DFT results

r²SCAN run on CeCo₃B₂ in #191 finished: Fermi-level DOS projected onto Ce 5d orbitals (per eV per Ce atom) = 0.59, Fermi-level DOS projected onto Ce 4f orbitals (per eV per Ce atom) = 1.01, Fermi-level DOS projected onto Co 3d orbitals (per eV per Co atom) = 0.21, Fermi-level DOS projected onto B 2p orbitals (per eV per B atom) = 0.081
r²SCAN run on SrZnC in #12 finished: Fermi-level DOS projected onto Sr 4d orbitals (per eV per Sr atom) = 0.59, Fermi-level DOS projected onto Zn 3d orbitals (per eV per Zn atom) = 0.008, Fermi-level DOS projected onto C 2p orbitals (per eV per C atom) = 0.082
r²SCAN run on Nb₃Rh₄Pd in #51 finished: Fermi-level DOS projected onto Nb 4d orbitals (per eV per Nb atom) = 0.72, Fermi-level DOS projected onto Rh 4d orbitals (per eV per Rh atom) = 0.54, Fermi-level DOS projected onto Pd 4d orbitals (per eV per Pd atom) = 0.35
r²SCAN+rVV10 run on TlAmTe₂ in #166 finished: Fermi-level DOS projected onto Tl 6s orbitals (per eV per Tl atom) = 0.064, Fermi-level DOS projected onto Tl 6p orbitals (per eV per Tl atom) = 0.066, Fermi-level DOS projected onto Am 6d orbitals (per eV per Am atom) = 0.14, Fermi-level DOS projected onto Am 5f orbitals (per eV per Am atom) = 1.59, Fermi-level DOS projected onto Te 5s orbitals (per eV per Te atom) = 0.003, Fermi-level DOS projected onto Te 5p orbitals (per eV per Te atom) = 0.40
r²SCAN run on YScMg₄ in #71 finished: Fermi-level DOS projected onto Y 4d orbitals (per eV per Y atom) = 1.40, Fermi-level DOS projected onto Sc 3d orbitals (per eV per Sc atom) = 1.33
r²SCAN run on ErAl3 in Pm-3m finished: Fermi-level DOS projected onto Er 5d orbitals (per eV per Er atom) = 0.42, Fermi-level DOS projected onto Al 3p orbitals (per eV per Al atom) = 0.17
r²SCAN run on HfTiPd14 in P4/mmm finished: Fermi-level DOS projected onto Hf 5d orbitals (per eV per Hf atom) = 0.39, Fermi-level DOS projected onto Ti 3d orbitals (per eV per Ti atom) = 0.75, Fermi-level DOS projected onto Pd 4d orbitals (per eV per Pd atom) = 0.76
r²SCAN run on Rh₅Sn in #12 finished: Fermi-level DOS projected onto Rh 4d orbitals (per eV per Rh atom) = 1.39, Fermi-level DOS projected onto Sn 5s orbitals (per eV per Sn atom) = 0.047, Fermi-level DOS projected onto Sn 5p orbitals (per eV per Sn atom) = 0.12
r²SCAN run on Sr₂Ni₂Zn₃ in #12 finished: Fermi-level DOS projected onto Sr 4d orbitals (per eV per Sr atom) = 0.58, Fermi-level DOS projected onto Ni 3d orbitals (per eV per Ni atom) = 0.49, Fermi-level DOS projected onto Zn 3d orbitals (per eV per Zn atom) = 0.011
r²SCAN run on TiGa₂Al in #119 finished: Fermi-level DOS projected onto Ti 3d orbitals (per eV per Ti atom) = 0.89, Fermi-level DOS projected onto Ga 4s orbitals (per eV per Ga atom) = 0.020, Fermi-level DOS projected onto Ga 4p orbitals (per eV per Ga atom) = 0.13, Fermi-level DOS projected onto Al 3p orbitals (per eV per Al atom) = 0.12
r²SCAN run on HfPt₂Zn in #59 finished: Fermi-level DOS projected onto Hf 5d orbitals (per eV per Hf atom) = 0.51, Fermi-level DOS projected onto Pt 5d orbitals (per eV per Pt atom) = 0.16, Fermi-level DOS projected onto Zn 3d orbitals (per eV per Zn atom) = 0.009
r²SCAN+rVV10 run on Y₇SbAs₅ in #63 finished: Fermi-level DOS projected onto Y 4d orbitals (per eV per Y atom) = 0.43, Fermi-level DOS projected onto Sb 5s orbitals (per eV per Sb atom) = 0.003, Fermi-level DOS projected onto Sb 5p orbitals (per eV per Sb atom) = 0.059, Fermi-level DOS projected onto As 4s orbitals (per eV per As atom) = 0.003, Fermi-level DOS projected onto As 4p orbitals (per eV per As atom) = 0.049